When Y2CoRhB2N2 in P-4m2 is calculated with DFT-r2SCAN, the shear elastic modulus is 108 GPa, the Young's modulus is 275 GPa, the Poisson ratio is 0.28, the density ρ is 6.79 g/cm3, the bulk modulus under hydrostatic loading is 205 GPa and the universal anisotropy factor AU is 0.18.

We ran DFT-r2SCAN on Ni4Pt5 in I4/mmm and found that its shear elastic modulus is 90.8 GPa, its Young's modulus is 241 GPa, its Poisson ratio is 0.33, its density ρ is 16.5 g/cm3, its bulk modulus under hydrostatic loading is 230 GPa and its universal anisotropy factor AU is 0.39.

When Ca2Rh5B2Sb in P4/mbm is calculated with DFT-r2SCAN, the shear elastic modulus is 60.2 GPa, the Young's modulus is 160 GPa, the Poisson ratio is 0.33, the density ρ is 8.41 g/cm3, the bulk modulus under hydrostatic loading is 158 GPa and the universal anisotropy factor AU is 0.47.

We ran DFT-r2SCAN on Ba2Sr4Ca5 in C2/m and found that its shear elastic modulus is 7.0 GPa, its Young's modulus is 17.7 GPa, its Poisson ratio is 0.26, its density ρ is 2.32 g/cm3, its bulk modulus under hydrostatic loading is 12.2 GPa and its universal anisotropy factor AU is 1.1.

We ran r²SCAN+rVV10 on Cs4ZrTe4 in P-1 and found that its shear elastic modulus is 4 GPa and its Young's modulus is 10 GPa.

We ran DFT-r2SCAN on tau-boride Ni20Al3B6 and found that its shear elastic modulus is 99.3 GPa, its Young's modulus is 262 GPa, its Poisson ratio is 0.32, its density ρ is 7.84 g/cm3, its bulk modulus under hydrostatic loading is 239 GPa and its universal anisotropy factor AU is 0.02.

We ran r²SCAN+U on Cs3Fe2F9 in P63/mmc and found that its shear elastic modulus is 12.1 GPa, its Young's modulus is 31.1 GPa, its Poisson ratio is 0.29, its density ρ is 4.41 g/cm3, its bulk modulus under hydrostatic loading is 24.2 GPa and its universal anisotropy factor AU is 0.10.

We ran DFT-r2SCAN on VMoGaC in P63mc and found that its shear elastic modulus is 123 GPa, its Young's modulus is 306 GPa, its Poisson ratio is 0.24, its density ρ is 7.59 g/cm3, its bulk modulus under hydrostatic loading is 198 GPa and its universal anisotropy factor AU is 0.32.

We ran DFT-r2SCAN on In2Ga3O6N in Pmma and found that its shear elastic modulus is 82 GPa and its Young's modulus is 214 GPa.

When SrBe2N2 in I4/mcm is calculated with DFT-r2SCAN, the shear elastic modulus is 75 GPa and the Young's modulus is 184 GPa.

When Bi4As3Te in Pm is calculated with r²SCAN+rVV10, the shear elastic modulus is 15.1 GPa, the Young's modulus is 40.5 GPa, the Poisson ratio is 0.34, the density ρ is 8.45 g/cm3, the bulk modulus under hydrostatic loading is 41.7 GPa and the universal anisotropy factor AU is 5.6.

When Zr3O in P6222 is calculated with DFT-PBEsol, the shear elastic modulus is 66 GPa and the Young's modulus is 170 GPa.

We ran DFT-r2SCAN on ZrNi4Pd in F-43m and found that its shear elastic modulus is 96.6 GPa, its Young's modulus is 250 GPa, its Poisson ratio is 0.29, its density ρ is 9.40 g/cm3, its bulk modulus under hydrostatic loading is 201 GPa and its universal anisotropy factor AU is 0.02.

We ran DFT-r2SCAN on Y3Ir2PtSn3 in P-62m and found that its shear elastic modulus is 38.8 GPa, its Young's modulus is 106 GPa, its Poisson ratio is 0.36, its density ρ is 10.4 g/cm3, its bulk modulus under hydrostatic loading is 123 GPa and its universal anisotropy factor AU is 5.7.

When Sc3AgGa2 in P4/mmm is calculated with DFT-r2SCAN, the shear elastic modulus is 27.3 GPa, the Young's modulus is 74.2 GPa, the Poisson ratio is 0.36, the density ρ is 5.54 g/cm3, the bulk modulus under hydrostatic loading is 85.8 GPa and the universal anisotropy factor AU is 14.

When LaNiIrAl5 in Imm2 is calculated with DFT-r2SCAN, the shear elastic modulus is 60.1 GPa, the Young's modulus is 151 GPa, the Poisson ratio is 0.25, the density ρ is 6.12 g/cm3, the bulk modulus under hydrostatic loading is 100 GPa and the universal anisotropy factor AU is 0.27.

We ran DFT-r2SCAN on TaRh3Zn2 in Cmmm and found that its shear elastic modulus is 76.7 GPa, its Young's modulus is 206 GPa, its Poisson ratio is 0.34, its density ρ is 12.1 g/cm3, its bulk modulus under hydrostatic loading is 214 GPa and its universal anisotropy factor AU is 0.88.

We ran DFT-r2SCAN on LiSmS2 in I41/amd and found that its shear elastic modulus is 34 GPa and its Young's modulus is 85 GPa.

We ran DFT-r2SCAN on γ2-Mn5Al8 in R3m and found that its shear elastic modulus is 62.2 GPa, its Young's modulus is 151 GPa, its Poisson ratio is 0.21, its density ρ is 4.33 g/cm3, its bulk modulus under hydrostatic loading is 86.9 GPa and its universal anisotropy factor AU is 0.02.

When Y4PdAl3 in P4/mmm is calculated with DFT-r2SCAN, the shear elastic modulus is 35.2 GPa, the Young's modulus is 90.8 GPa, the Poisson ratio is 0.29, the density ρ is 4.92 g/cm3, the bulk modulus under hydrostatic loading is 71.8 GPa and the universal anisotropy factor AU is 1.5.

We ran DFT-r2SCAN on Sc2PtIn in P4/mmm and found that its shear elastic modulus is 28.5 GPa, its Young's modulus is 77.3 GPa, its Poisson ratio is 0.36, its density ρ is 8.23 g/cm3, its bulk modulus under hydrostatic loading is 87.6 GPa and its universal anisotropy factor AU is 6.7.

When YNbB3 in P21/m is calculated with DFT-r2SCAN, the shear elastic modulus is 152 GPa, the Young's modulus is 357 GPa, the Poisson ratio is 0.17, the density ρ is 5.83 g/cm3, the bulk modulus under hydrostatic loading is 181 GPa and the universal anisotropy factor AU is 0.31.

When Cu8Al15RhO32 in C2/m is calculated with r²SCAN+U, the shear elastic modulus is 94 GPa and the Young's modulus is 244 GPa.

When La16PtIr15O48 in P-1 is calculated with DFT-r2SCAN, the shear elastic modulus is 54 GPa and the Young's modulus is 149 GPa.

We ran r²SCAN+rVV10 on C9H8MgN2O6 in Cc and found that its shear elastic modulus is 9.9 GPa, its Young's modulus is 25.8 GPa, its Poisson ratio is 0.31, its density ρ is 1.79 g/cm3, its bulk modulus under hydrostatic loading is 14.8 GPa and its universal anisotropy factor AU is 3.8.

When ZnCo(HPO3)2·5H2O in P-1 is calculated with r²SCAN+U, the shear elastic modulus is 11.1 GPa, the Young's modulus is 29.4 GPa, the Poisson ratio is 0.32, the density ρ is 2.32 g/cm3, the bulk modulus under hydrostatic loading is 26.3 GPa and the universal anisotropy factor AU is 1.8.

We ran DFT-r2SCAN on V6Mo5Ir in Immm and found that its shear elastic modulus is 105 GPa, its Young's modulus is 275 GPa, its Poisson ratio is 0.32, its density ρ is 9.56 g/cm3, its bulk modulus under hydrostatic loading is 250 GPa and its universal anisotropy factor AU is 0.44.

When Ca2AlRuO6 in C2/m is calculated with DFT-r2SCAN, the shear elastic modulus is 88.2 GPa, the Young's modulus is 229 GPa, the Poisson ratio is 0.30, the density ρ is 4.71 g/cm3, the bulk modulus under hydrostatic loading is 191 GPa and the universal anisotropy factor AU is 0.40.

When V2CrCo in P4/mmm is calculated with DFT-r2SCAN, the shear elastic modulus is 95.9 GPa, the Young's modulus is 243 GPa, the Poisson ratio is 0.27, the density ρ is 7.27 g/cm3, the bulk modulus under hydrostatic loading is 173 GPa and the universal anisotropy factor AU is 0.09.

When Zr4O in R-3 is calculated with DFT-r2SCAN, the shear elastic modulus is 60.4 GPa, the Young's modulus is 156 GPa, the Poisson ratio is 0.30, the density ρ is 6.61 g/cm3, the bulk modulus under hydrostatic loading is 127 GPa and the universal anisotropy factor AU is 0.17.

When Ca2Mg12Pd7 in P-6 is calculated with DFT-r2SCAN, the shear elastic modulus is 21.3 GPa, the Young's modulus is 57.5 GPa, the Poisson ratio is 0.35, the density ρ is 4.46 g/cm3, the bulk modulus under hydrostatic loading is 63.3 GPa and the universal anisotropy factor AU is 0.85.

When La2Ir4AlSn3 in P-4m2 is calculated with DFT-r2SCAN, the shear elastic modulus is 30.9 GPa, the Young's modulus is 86.3 GPa, the Poisson ratio is 0.40, the density ρ is 11.2 g/cm3, the bulk modulus under hydrostatic loading is 138 GPa and the universal anisotropy factor AU is 0.25.